DFT results

F1 O1 Y1 in P2_1/c, no. 14, interstitial Y, in the growth that favours it most by r²SCAN with HSE06 band edges (remark: further charges may be stable) => formation energy with Fermi level at valence band top (charge -3) 24.14 eV
Al4 Ge1 O8 in C2/m, no. 12, N substitutional on O, site 4i at 0.44 0 0.08, in the growth that favours it most by r²SCAN with HSE06 band edges (remark: further charges may be stable) => formation energy with Fermi level at valence band top (charge 0) 2.84 eV, formation energy with Fermi level at valence band top (charge -1) 5.75 eV
Lu1 O2 Rb1 in R-3m, no. 166, Zr substitutional on Lu, in the growth that favours it most by r²SCAN with HSE06 band edges (remark: further charges may be stable) => formation energy with Fermi level at valence band top (charge +1) -3.21 eV, formation energy with Fermi level at valence band top (charge 0) 1.17 eV
double perovskite Ba2ScTaO6 in Fm-3m, F on O's site, in the growth that favours it most by r²SCAN with HSE06 band edges (remark: further charges may be stable) => formation energy with Fermi level at valence band top (charge +1) -3.29 eV, formation energy with Fermi level at valence band top (charge 0) 1.36 eV